Computed values

RaPdH3 (space group I4/mmm); r²SCAN; volume of the conventional unit cell 292.0 Å³; number of atoms in the cell 20
Al$_2$Ba (space group Fd-3m); r²SCAN; unit cell volume (Z = 8) 616.5 Å³